Computed values

MnPd3 [I4/mmm, No. 139] was studied in r2SCAN, where its ⟨V_Bader⟩(Mn) equals 10.9 Å³ and its ⟨V_Bader⟩(Pd) equals 16.2 Å³.

LaY3Al4O12 [R32, No. 155] was studied in r2SCAN, where its ⟨V_Bader⟩(La) equals 16.1 Å³, its ⟨V_Bader⟩(Y) equals 12.1 Å³, its ⟨V_Bader⟩(Al) equals 3.1 Å³ and its ⟨V_Bader⟩(O) equals 11.8 Å³.

Within r2SCAN, Ca2Pd3Ga4Al [P-4m2] is found to have a ⟨V_Bader⟩(Ca) of 14.0 Å³, a ⟨V_Bader⟩(Pd) of 24.0 Å³, a ⟨V_Bader⟩(Ga) of 19.2 Å³ and a ⟨V_Bader⟩(Al) of 12.1 Å³.

Within r²SCAN+rVV10, La6Ge2Te3Se [C2/m, No. 12] is found to have a ⟨V_Bader⟩(La) of 24.3 Å³, a ⟨V_Bader⟩(Ge) of 37.3 Å³, a ⟨V_Bader⟩(Te) of 42.8 Å³ and a ⟨V_Bader⟩(Se) of 34.7 Å³.

Within r2SCAN, Nb5VIr2 [P-4m2, No. 115] is found to have a ⟨V_Bader⟩(Nb) of 14.6 Å³, a ⟨V_Bader⟩(V) of 11.5 Å³ and a ⟨V_Bader⟩(Ir) of 23.7 Å³.

Within r2SCAN, BaTaF7 [Pa-3, No. 205] is found to have a ⟨V_Bader⟩(Ba) of 22.8 Å³, a ⟨V_Bader⟩(Ta) of 8.5 Å³ and a ⟨V_Bader⟩(F) of 12.9 Å³.

Y10NiAl3 [P6_3/mmc, No. 194] was studied in r2SCAN, where its ⟨V_Bader⟩(Ni) equals 33.0 Å³ and its ⟨V_Bader⟩(Al) equals 37.6 Å³.

Within r²SCAN+rVV10, Fr2YInBr6 [Fm-3m] is found to have a ⟨V_Bader⟩(Fr) of 49.1 Å³, a ⟨V_Bader⟩(Y) of 14.4 Å³, a ⟨V_Bader⟩(In) of 27.4 Å³ and a ⟨V_Bader⟩(Br) of 43.2 Å³.

K3CeY3Te8 [R-3m, No. 166] was studied in r²SCAN+rVV10, where its ⟨V_Bader⟩(K) equals 22.6 Å³, its ⟨V_Bader⟩(Ce) equals 21.3 Å³, its ⟨V_Bader⟩(Y) equals 16.5 Å³ and its ⟨V_Bader⟩(Te) equals 51.2 Å³.

Within r2SCAN, Ca6Mg5Zn [Cmmm] is found to have a ⟨V_Bader⟩(Ca) of 17.9 Å³, a ⟨V_Bader⟩(Mg) of 42.1 Å³ and a ⟨V_Bader⟩(Zn) of 43.2 Å³.

Sc2TiMnSi2 [P-4m2, No. 115] was studied in r2SCAN, where its ⟨V_Bader⟩(Sc) equals 11.9 Å³, its ⟨V_Bader⟩(Ti) equals 11.2 Å³, its ⟨V_Bader⟩(Mn) equals 15.6 Å³ and its ⟨V_Bader⟩(Si) equals 26.8 Å³.

Within r2SCAN, Ti4ZnGe7 [I-4m2, No. 119] is found to have a ⟨V_Bader⟩(Ti) of 10.7 Å³, a ⟨V_Bader⟩(Zn) of 14.1 Å³ and a ⟨V_Bader⟩(Ge) of 19.1 Å³.